Simulation summary

Sc2IrAl3 in #194 / r²SCAN / resistivity times mean free path along worst axis 60.6 ×10⁻¹⁶ Ω m² / spin polarisation of current 3 %
tetragonal trinickel phosphide / optB88-vdW / magnetic moment 0.00 μB per atom
TiMoCo6 in #187 / MACE-MPA-0 (machine-learned potential) (remark: without LO-TO splitting) / highest zone-center phonon 248 cm⁻¹
Ba3Sc2O5Se in #123, negative charge carriers (e⁻) / HSE06 + SOC / Seebeck coefficient at 600 K (doping 1e+18 per cm³) -541 μV/K / Seebeck coefficient at 600 K (doping 1e+19 per cm³) -346 μV/K / Seebeck coefficient at 600 K (doping 1e+20 per cm³) -172 μV/K / Seebeck coefficient at 600 K (doping 1e+21 per cm³) -61 μV/K
ZrCo3B in Pm-3m / r²SCAN (remark: metallic, and in good metals electrons carry most of the heat) / bulk over shear modulus 1.97 / longitudinal sound speed 6.34 km/s / transverse sound speed 3.49 km/s / mean sound speed 3.89 km/s / Debye temperature 512 K / minimum lattice thermal conductivity 1.5 W/(m K)
K2Na(NH2)3 in P42/m / r²SCAN / energy above hull 0.0 meV/atom / cohesive energy 3.03 eV/atom / density 1.65 g/cm³
Tl2MnSnF6 in #148 / r²SCAN+U / largest spin moment within a sphere 4.25 μB
CaAs2 in #11 / SevenNet-0 (machine-learned potential) (remark: doubtful: it relaxed to a cell whose proportions differ from the given one's by over 8%) / formation energy -0.75 eV per atom
Y3IrB7 in #63 / r²SCAN / plasma frequency 2.27 eV / rms Fermi velocity 3.26 ×10⁵ m/s / resistivity times mean free path 32.6 ×10⁻¹⁶ Ω m² / lowest plasma frequency 2.04 eV / highest plasma frequency 2.59 eV / resistivity times mean free path along best axis 25.1 ×10⁻¹⁶ Ω m²
Nb2Ru3Zn in #65 / r²SCAN / colour CIELAB (L*) 81 / colour CIELAB (a*) -1 / colour CIELAB (b*) -3 / colour CIELAB (C*) 3
Ca3AlN3 in P21/c, (011) surface / r²SCAN / surface energy 1.23 J/m²
Tl3LaNp2Te6 in #12 / r²SCAN+rVV10 shifted to the HSE06 gap / refractive index at 589 nm (perpendicular to the ab plane) 3.24 / refractive index at 589 nm (along a) 3.96 / refractive index at 589 nm (along b) 3.99
ScRhSn in #194 / r²SCAN / plasma frequency 4.98 eV / rms Fermi velocity 6.53 ×10⁵ m/s / resistivity times mean free path 13.2 ×10⁻¹⁶ Ω m² / lowest plasma frequency 4.39 eV / highest plasma frequency 5.98 eV / resistivity times mean free path along best axis 9.03 ×10⁻¹⁶ Ω m²
ZnSe (110)/SnO2 (110) stack, coincidence cell 2 / r²SCAN+rVV10 / work of separation 0.704 J/m² / shortest distance across 1.84 Å / interface dipole -1.11 eV
Sb3Te2Se2 in C2/m / r²SCAN+rVV10 / states at the Fermi level per eV per atom of its element (Sb 5s) 0.020 / states at the Fermi level per eV per atom of its element (Sb 5p) 0.56 / states at the Fermi level per eV per atom of its element (Te 5s) 0.030 / states at the Fermi level per eV per atom of its element (Te 5p) 0.21 / states at the Fermi level per eV per atom of its element (Se 4p) 0.14
IrAgZn4Si2 in #187 / vdW-DF-cx / density of states within about 0.2 eV of the Fermi level 0.295 states/eV per atom
Li2PdO2 in #71, Vac_O center / DD-RSH-CAM / transition level above valence band (+1/0) 1.40 eV / transition level below conduction band (+1/0) 3.45 eV / transition level above valence band (0/-1) 3.24 eV / transition level below conduction band (0/-1) 1.61 eV
Sc2Ta4Al7 in #166 / r²SCAN / shear modulus 97 GPa / Young's modulus 235 GPa
Th2OsInPb in #11 / r²SCAN / states at the Fermi level per eV per atom of its element (Pb 6p) 0.40
K2TeI6 (potassium hexaiodotellurate) in #87 / PBEsol / hole mass (harmonic mean over directions) 0.611 m_e
berndtite (tin disulfide) in #164, -3% biaxial strain parallel to (0001) / DD-r²SCANH / calculated band gap 2.51 eV; vs experiment: unstrained SnS2 (CdI2 type, P-3m1): band gap 2.21 eV (single crystal, 300 K, indirect, allowed transitions, optical absorption)
Ag4Al in #198 / r²SCAN / mean Bader basin volume (Ag) 18.6 Å³ / mean Bader basin volume (Al) 9.9 Å³
LaYNiPt in #38 / r²SCAN / width of hyperbolic range 0.00 eV / mean interband ε2 from 800 to 2500 nm 29
Co4Be3B in P4/mmm / r²SCAN (remark: the magnetic order is undecided) / largest atomic moment 0.46 μB / magnetisation 0.00 T / size of the spin polarisation at Fermi level 0.00 % / lead of parallel spins over the best other order -2 meV per magnetic atom
B3PAsSb in #8, uniaxially strained by -0.8% along [100] / PBEsol (remark: without LO-TO splitting) / highest zone-center phonon 772 cm⁻¹
CuMgVO4 in Cmcm, Cu vacancy / HSE06 (remark: further charges may be stable) / transition level above valence band (0/-1) 0.60 eV / transition level below conduction band (0/-1) 2.04 eV
Sr2Ta2O7 in C2/m / r²SCAN / lowest optical phonon at the zone centre (negative if imaginary) 74.37 cm⁻¹ / mean lattice thermal conductivity at 300 K 3.286 W/(m K) / mean lattice thermal conductivity at 300 K with a single isotope of each element 3.288 W/(m K)
CaSe (100)/cubic HfO2 (111) stack / r²SCAN+rVV10 / work of separation 0.682 J/m² / shortest distance across 2.37 Å / interface dipole -0.440 eV
Fe2Co in #123 / r²SCAN + SOC / magnetic hardness parameter 0.13 / spin magnetisation 2.49 T; vs experiment: Fe2Co (phase not stated): saturation magnetisation 2.43 T (298 K, saturation induction, approximate composition)
Y(SeO3)F in #11, Cl_O center, 2e Wyckoff site, (x, y, z) = (0.08, 0.25, 0.48) / r²SCAN with HSE06 band edges / unpaired electrons (charge +1) 0.00 / unpaired electrons (charge 0) 1 / unpaired electrons (charge -1) 0.00
BaBiCuTe3 in #62 / HSE06 / magnetic moment 0.00 μB per atom
Ni3PtTe8 in C2/m / r²SCAN+rVV10 / colour CIELAB (L*) 85 / colour CIELAB (a*) -1 / colour CIELAB (b*) 7 / colour CIELAB (C*) 7